First-principles data

Crystal	Space group	Method	Result
Pb2K2Ge2O7	No. 147	hybrid DFT (HSE06)	calculated direct band gap 4.38 eV; calculated band gap including spin-orbit coupling 4.05 eV; calculated direct band gap with SOC 4.32 eV
BeZnSiO4	No. 146	hybrid DFT (HSE06)	calculated direct band gap 6.12 eV; ρ 3.77 g/cm^3; energy above the convex hull of competing phases 5 meV/atom
YSrLiH4F2	No. 107	hybrid DFT (HSE06)	calculated direct band gap 2.95 eV
UCaP2	No. 166	hybrid DFT (HSE06)	calculated direct band gap 0.60 eV